Simulation summary

At the PBEsol level, hexagonal Ir₂B (space group No. 194) shows a D_calc of 18.73 g/cc, a signed distance to the hull of all other phases (positive above) of 23 meV per atom and a N(EF) of 0.56 per eV per atom.
According to r2SCAN, gold substituting for silicon (site 2 of 2) in orthorhombic silicon(IV) oxide (SiO₂) (space group No. 19) (1/16 substitution) has an average bond length at the dopant site (4 nearest neighbors) of 1.925 angstrom and a relative change in volume per atom of -0.123 %.
According to r2SCAN, tetragonal Sc₄MnRh₅ (space group No. 123) has an electronic density of states at the Fermi level N(EF) of 0.24 per eV per atom.
At the r2SCAN level, monoclinic ordered ZrSe₁.₅Te₀.₅ (space group No. 12) (remark: doubtful: it includes the strain energy of another functional's geometry) shows a formation enthalpy of -1.4 eV/atom.